First-principles data

[r2SCAN+rVV10 and r2SCAN] rubidium selenide Rb2Se3 [Cmc21, orthorhombic] (remark: signs depend on the cell's orientation): piezoelectric strain coefficient d15 = 11.9 pC/N, piezoelectric strain coefficient d24 = -4.6 pC/N, piezoelectric strain coefficient d31 = 9.2 pC/N, piezoelectric strain coefficient d32 = -4.8 pC/N, piezoelectric strain coefficient d33 = 3.6 pC/N
[r2SCAN] Sr2NO6H3 [P-62m, hexagonal] (remark: signs depend on the cell's orientation): piezoelectric strain coefficient d11 = -5.4 pC/N
[r2SCAN+rVV10 and HSE06] NbP2Se6 [P1] (remark: signs depend on the cell's orientation): piezoelectric strain coefficient d21 = -2.4 pC/N, piezoelectric strain coefficient d22 = 2.8 pC/N, piezoelectric strain coefficient d23 = 2.0 pC/N, piezoelectric strain coefficient d24 = 4.9 pC/N, piezoelectric strain coefficient d25 = -5.3 pC/N, piezoelectric strain coefficient d26 = 1.8 pC/N
[r2SCAN+U and HSE06] KVO(PO4) [P212121] (remark: signs depend on the cell's orientation): piezoelectric strain coefficient d14 = -4.3 pC/N, piezoelectric strain coefficient d25 = -3.7 pC/N, piezoelectric strain coefficient d36 = -2.8 pC/N
[r2SCAN+U and HSE06] manganese indium oxide MnInO3 [P63cm, hexagonal] (remark: signs depend on the cell's orientation): piezoelectric strain coefficient d15 = 1.4 pC/N, piezoelectric strain coefficient d31 = 1.3 pC/N, piezoelectric strain coefficient d33 = -2.9 pC/N
[r2SCAN+U and HSE06] SnFeZnLaO6 [Pc, monoclinic] (remark: signs depend on the cell's orientation): piezoelectric strain coefficient d31 = -0.5 pC/N, piezoelectric strain coefficient d32 = 2.0 pC/N, piezoelectric strain coefficient d33 = 0.1 pC/N, piezoelectric strain coefficient d35 = -0.3 pC/N
[r2SCAN+rVV10 and r2SCAN] sphalerite-type CdSe (remark: signs depend on the cell's orientation): piezoelectric strain coefficient d14 = 9.9 pC/N
[r2SCAN] barium bismuth oxide Ba8Bi4O17 [P1, triclinic] (remark: signs depend on the cell's orientation): piezoelectric strain coefficient d21 = -1.0 pC/N, piezoelectric strain coefficient d22 = 0.9 pC/N, piezoelectric strain coefficient d23 = -0.2 pC/N, piezoelectric strain coefficient d24 = -0.8 pC/N, piezoelectric strain coefficient d25 = -2.5 pC/N, piezoelectric strain coefficient d26 = 5.8 pC/N
[r2SCAN+rVV10 and r2SCAN] MgCu2SiTe3S [Cm, monoclinic] (remark: signs depend on the cell's orientation): piezoelectric strain coefficient d11 = -0.8 pC/N, piezoelectric strain coefficient d12 = 0.0 pC/N, piezoelectric strain coefficient d13 = 0.5 pC/N, piezoelectric strain coefficient d15 = -0.7 pC/N, piezoelectric strain coefficient d24 = 4.2 pC/N, piezoelectric strain coefficient d26 = 4.1 pC/N
[r2SCAN] WTe3O12 [P2, monoclinic] (remark: signs depend on the cell's orientation): piezoelectric strain coefficient d14 = -2.0 pC/N, piezoelectric strain coefficient d16 = -9.2 pC/N, piezoelectric strain coefficient d21 = 0.0 pC/N, piezoelectric strain coefficient d22 = -0.2 pC/N, piezoelectric strain coefficient d23 = 0.1 pC/N, piezoelectric strain coefficient d25 = -0.8 pC/N
[r2SCAN] β-NaFeO2-type GaLiS2 (remark: signs depend on the cell's orientation): piezoelectric strain coefficient d15 = -7.3 pC/N, piezoelectric strain coefficient d24 = -3.6 pC/N, piezoelectric strain coefficient d31 = -1.1 pC/N, piezoelectric strain coefficient d32 = -3.4 pC/N, piezoelectric strain coefficient d33 = 3.9 pC/N
[r2SCAN] Ba2Si3O8 [P21, monoclinic] (remark: signs depend on the cell's orientation): piezoelectric strain coefficient d14 = -1.0 pC/N, piezoelectric strain coefficient d16 = -1.1 pC/N, piezoelectric strain coefficient d21 = -0.3 pC/N, piezoelectric strain coefficient d22 = 0.6 pC/N, piezoelectric strain coefficient d23 = 0.2 pC/N, piezoelectric strain coefficient d25 = -1.2 pC/N